r2SCAN+rVV10 run on C12H8BrClN2O4 (space group P-1) finished: energy above the convex hull = 399 meV/atom, cohesive energy of the solid = 5.00 eV/atom, mass density = 1.90 g/cc
r²SCAN run on anhydrite (CaSO4) (space group Cmcm) finished: energy above the convex hull = 0.0 meV/atom, cohesive energy of the solid = 5.13 eV/atom, mass density = 2.97 g/cc; vs expt.: cohesive energy 2887.8 kJ/mol (298 K, enthalpy of atomisation at 298.15 K), density 2.96 g/cm³ (CaSO4 II (anhydrite))
r2SCAN+rVV10 run on SbAt3Br2Cl6 (space group P-1) finished: energy above the convex hull = 12 meV/atom, mass density = 4.60 g/cc, formation energy E_f calculated with spin–orbit coupling (SOC) = -0.589 eV/atom
r²SCAN run on Mg2Si (space group Fm-3m) finished: energy above the convex hull = 0.0 meV/atom, cohesive energy of the solid = 2.90 eV/atom, mass density = 2.00 g/cc; vs expt.: density 1.94 g/cm³ (fluorite, 293 K)
r2SCAN+rVV10 run on C4H8O2 (space group P-1) finished: energy above the convex hull = 131 meV/atom, cohesive energy of the solid = 4.36 eV/atom, mass density = 1.27 g/cc
r²SCAN run on NaAs (space group P212121) finished: energy above the convex hull = 0.0 meV/atom, cohesive energy of the solid = 2.49 eV/atom, mass density = 3.37 g/cc
r²SCAN run on BaInAlF6 (space group P3m1) finished: energy above the convex hull = 50 meV/atom, cohesive energy of the solid = 5.01 eV/atom, mass density = 5.00 g/cc
r²SCAN run on CuZn2TeO6 (space group P21/c) finished: energy above the convex hull = 33 meV/atom, cohesive energy of the solid = 3.86 eV/atom, mass density = 6.48 g/cc, formation energy E_f calculated with spin–orbit coupling (SOC) = -1.234 eV/atom
r²SCAN run on BiRhO3 (space group C2/m) finished: energy above the convex hull = 42 meV/atom, cohesive energy of the solid = 4.31 eV/atom, mass density = 9.06 g/cc, formation energy E_f calculated with spin–orbit coupling (SOC) = -0.980 eV/atom
r2SCAN+U+rVV10 run on CsTiSn2Cl8 (space group P-1) finished: energy above the convex hull = 74 meV/atom, mass density = 3.32 g/cc, formation energy E_f calculated with spin–orbit coupling (SOC) = -1.550 eV/atom
r²SCAN run on CdP2 (space group P21/c) finished: energy above the convex hull = 10 meV/atom, cohesive energy of the solid = 2.81 eV/atom, mass density = 4.11 g/cc; vs expt.: CdP2 (tetragonal): density 4.19 g/cm³
r²SCAN run on Rb7NaBe2O6 (space group P-1) finished: energy above the convex hull = 4 meV/atom, cohesive energy of the solid = 3.60 eV/atom, mass density = 3.98 g/cc
r²SCAN run on Li4Dy3ScS8 (space group R-3m) finished: energy above the convex hull = 9 meV/atom, mass density = 4.29 g/cc
r2SCAN+U run on Sr2YCu3O6 (space group P4/mmm) finished: energy above the convex hull = 33 meV/atom, mass density = 5.52 g/cc
r2SCAN+rVV10 run on Rb2NbSe2S (space group C2/m) finished: energy above the convex hull = 34 meV/atom, cohesive energy of the solid = 4.15 eV/atom, mass density = 3.71 g/cc
r2SCAN+rVV10 run on Zr3I2Br4 (space group P3m1) finished: energy above the convex hull = 41 meV/atom, cohesive energy of the solid = 4.29 eV/atom, mass density = 5.68 g/cc, formation energy E_f calculated with spin–orbit coupling (SOC) = -1.311 eV/atom